[MACE-MPA-0 (machine-learned potential)] SnPd4U in F-43m, #216: E_form = -0.39 eV per atom
[r2SCAN+rVV10] Y3BBi in Cmmm, #65: density of states at the Fermi level = 0.42 per eV per atom
[r2SCAN meta-GGA] NbSi in P213, #198: plasma frequency ωp = 3.96 eV, Fermi-surface rms average of vF = 5.06 ×10⁵ m/s, resistivity–mean free path product (ρλ) = 16.6 ×10⁻¹⁶ Ω m²
[r2SCAN+rVV10] Ga2CaGe2As2 in R-3m, #166: calculated Eg = 0.31 eV
[r2SCAN meta-GGA] In2PtBa8 in C2/m, #12: resistivity × MFP, worst axis = 104 ×10⁻¹⁶ Ω m², transport spin polarisation = 35 %
[r2SCAN+rVV10] PaLa2NaSe6 in R3, #146: energy above the convex hull = 84 meV per atom, energy of cohesion = 5.14 eV per atom, density = 5.42 g/cc, E_form (SOC) = -1.878 eV per atom
[HSE06 hybrid DFT] a-SiO2, Li in an interstitial position (Li(i)) (remark: this method failed its lab check; a learned potential made the glass; HSE06 spreads holes too much in silica): site-to-site standard deviation of the ε(+1/0) transition level relative to the valence band maximum = 0.28 eV
[r2SCAN meta-GGA] AlGa2BN4 in P-42m, #111, +1.5% equibiaxial strain in (001), other strain components zero: average nearest-neighbour interatomic distance = 1.766 Å, min. B–1NN distance = 1.664 Å, maximum first-shell B–neighbour separation r_max = 1.664 Å
[r2SCAN meta-GGA] Te in P3121, (0001) surface, 7.9 Å film (remark: doubtful): WF = 4.77 eV; vs observed: Te (hexagonal, P3121): work function 4.95 eV
[r2SCAN meta-GGA] huntite-type TbAl3B4O12: m*_DOS (electrons) = 5.6 m₀, Nc at 300 K = 3.3e+20 per cm³, spacing of the two lowest CBs = 0.47 eV, effective mass of holes = 36 m₀, valence-band density-of-states effective mass = 26 m₀, valence band effective density of states Nv at 300 K = 3.3e+21 per cm³
[r2SCAN meta-GGA] PtTb2Ge3 in P6/mmm, #191: E_form = -0.98 eV per atom
[r2SCAN+U] V4GaCu3O14 in P1, #1: B/G = 2.04, longitudinal sound velocity vL = 5.16 km/s, transverse wave speed cT = 2.81 km/s, average sound velocity = 3.13 km/s, Debye characteristic temperature = 396 K, minimal lattice thermal conductivity (k_min) = 1.1 W m⁻¹ K⁻¹
[r2SCAN meta-GGA] monoclinic SiP2O7 (1 1 0) surface in P21/c, #14, outermost layer O, subsurface half a layer of O, O, PO, PO, half a layer of O and O, from the bulk band edges: E_vac − E_CBM = 4.12 eV
[HSE06 hybrid DFT] AuTa5 in C2/m, #12: cell volume per atom = 17.9 A^3/atom
[HSE06 hybrid DFT] Ag2CaO4 in I41/a, #88: calculated Eg = 2.50 eV
[r2SCAN+rVV10] La3FeBi in Amm2: maximum integrated spin magnetization within an atomic sphere = 2.14 Bohr magnetons
[r2SCAN+rVV10 with HSE06 band edges] ZnSr2SbP in P21/m, #11, C substitutional on Sb (CSb): ε(-1/0) − Ev = 0.01 eV, Ec − ε(-1/0) = 0.98 eV
[HSE06 hybrid DFT] Zn4MnSe5 in Cm: calculated Eg = 2.53 eV
[r2SCAN meta-GGA] half-Heusler SnCoTa: root-mean-square displacement of Ta along one axis at 298 K = 0.057 Å, root-mean-square displacement of Co along one axis at 298 K = 0.059 Å, root-mean-square displacement of Sn along one axis at 298 K = 0.060 Å
[PBEsol + spin-orbit coupling] ZnIrNiTi in I-4m2, #119: Tc with μ* = 0.10 = 0.00 K, Tc with μ* = 0.16 = 0.00 K
[r2SCAN+rVV10] Hg2GeO4 in Fddd, #70: first-neighbor distance r(Ge–O) = 1.76 Å, first-neighbor distance r(Hg–O) = 2.07 Å
[r2SCAN meta-GGA] Al9Co2 in P21/c, #14, temperature: 600 K: heat-carrier mean free path (median) = 18 nm, median phonon group velocity (heat-carrying modes) = 4.2 km/s, median lifetime of heat-carrying phonons = 3.2 ps
[r2SCAN meta-GGA] Sr2CuB2O6 in P21/c, #14: energy above the convex hull = 0.0 meV per atom, energy of cohesion = 5.98 eV per atom, density = 4.36 g/cc
[HSE06 + spin-orbit coupling] BaNiC2 in Amm2: undoped thermopower at 600 K with ∇T along a = -456 μV/K, undoped thermopower at 900 K with ∇T along a = -408 μV/K, intrinsic b-axis thermopower at 600 K = 92 μV/K, intrinsic b-axis thermopower at 900 K = 53 μV/K, Seebeck tensor component Scc at 600 K without doping = 335 μV/K, Seebeck tensor component Scc at 900 K without doping = 239 μV/K
[PET-OMAD-S (machine-learned potential)] Ag2BeSiS4 in I-4, #82: lowest zone-centre optic mode frequency (negative when imaginary) = 38.19 1/cm, mean phonon thermal conductivity κph at a temperature of 300 K = 1.707 W m⁻¹ K⁻¹, κ_lat ⊥ c at 300 K = 1.748 W m⁻¹ K⁻¹, lattice thermal conductivity κL along c at 300 K = 1.623 W m⁻¹ K⁻¹, average lattice thermal conductivity of the isotopically pure crystal at 300 K = 1.715 W m⁻¹ K⁻¹
[r2SCAN meta-GGA] In2Ga3As2Sb3 in R3m: E_form = -0.26 eV per atom
[r2SCAN+rVV10] BiIn2Te3 in Immm: average Bader volume of Bi = 28.0 Å3, average Bader volume of In = 24.4 Å3, average Bader volume of Te = 37.3 Å3
[r2SCAN+rVV10] KCsO in R3m, #160: average Bader volume of Cs = 38.1 Å3, average Bader volume of K = 21.6 Å3, average Bader volume of O = 20.9 Å3
[HSE06 hybrid DFT] Sn2CrSr3O9 in C2/m, #12: calculated direct band gap = 2.41 eV, calculated Eg (with SOC) = 2.38 eV
[r2SCAN meta-GGA] Sc2Ni2Cu in P4/mbm: resistivity × MFP, worst axis = 12.5 ×10⁻¹⁶ Ω m²
[r2SCAN meta-GGA] Ru5CrSc2B2 in P4/mbm, #127: ε2 at 3 eV excluding the intraband (Drude) term = 19, ε2 at 5 eV excluding the intraband (Drude) term = 11
[HSE06 hybrid DFT] BGa4P4Sb in R3m, #160 (remark: doubtful: it includes the strain energy of another functional's geometry): E_form = -0.17 eV per atom